{"compound": "ScAu8", "space_group": "I4/mmm", "method": "r2SCAN", "absorption cross section per unit volume of a small sphere in water from 400 to 700 nm [μm²/μm³]": 20, "absorption cross section per unit volume of a small sphere in water from 700 to 1350 nm [μm²/μm³]": 4.0}
{"compound": "LaRhAs2", "space_group": "R-3m", "method": "HSE06", "computed band gap Eg [eV]": 0.00}
{"compound": "SrCu(SO4)2", "space_group": "P-1", "method": "r2SCAN+U", "electron occupation of the 3d subshell per copper atom": 9.2, "occupied Cu 3d band center relative to the valence band maximum [eV]": -3.15, "electron occupation of the 3p subshell per sulfur atom": 1.2, "occupied S 3p band center relative to the valence band maximum [eV]": -6.28, "electron occupation of the 2p subshell per oxygen atom": 4.9, "occupied O 2p band center relative to the valence band maximum [eV]": -3.06}
{"compound": "RbBaP", "space_group": "F-43m", "method": "LDA", "atomic volume [Å^3/atom]": 36.1}
{"compound": "Sr2Ge2Sb", "space_group": "P4/mbm", "method": "r2SCAN+rVV10", "dip position in the reflection spectrum [nm]": 420, "reflectivity at the dip [%]": 42}
{"compound": "BaAl4", "space_group": "I4/mmm", "system": "+1.5% biaxial strain in the (001) plane, other dimensions held", "method": "r2SCAN", "remark": "without LO-TO splitting", "highest Γ-point phonon frequency [cm⁻¹]": 317}
{"compound": "chalcopyrite AgGaSe2", "system": "Ga self-interstitial (Ga_i)", "method": "r2SCAN+rVV10 with HSE06 band edges", "remark": "further charges may be stable", "charge-state transition level (0/+1) referenced to the VBM [eV]": 1.42, "charge-state transition level (0/+1) under the CBM [eV]": 0.01}
{"compound": "Tl2U3NpO12", "space_group": "R-3m", "method": "HSE06", "computed direct gap Eg^dir [eV]": 2.76}
{"compound": "Zr3Co3Zn", "space_group": "Cmcm", "method": "r2SCAN", "total magnetic moment per atom [μB/atom]": 0.00}
{"compound": "La5RhAu2N", "space_group": "Cmc21", "method": "r2SCAN", "closest La–N contact distance [angstrom]": 2.27, "closest La–Rh contact distance [angstrom]": 2.72, "closest La–Au contact distance [angstrom]": 3.15}
{"compound": "MoPt", "space_group": "Pmma", "system": "-1.5% biaxial strain in the (001) plane", "method": "HSEsol", "DOS within ~0.2 eV of EF [states/eV per atom]": 0.383, "mean Fermi velocity ⟨vF⟩ [10⁵ m/s]": 6.084}
{"compound": "2H delafossite CuGaO2", "method": "r2SCAN+U", "total magnetic moment per atom [μB/atom]": 0.00}